Simulation summary

We ran r²SCAN on Sc₂RhCuGa₄ (No. 38) and found that its interband ε2 at 3 eV is 15 and its interband ε2 at 5 eV is 9.5.